Simulation summary

## TlHg2MoF6 (Immm)
r2SCAN+U results
formation energy: -2.0 eV per atom

## Be7Cd16O24Rh (No. 1)
r²SCAN results
formation energy: -1.6 eV per atom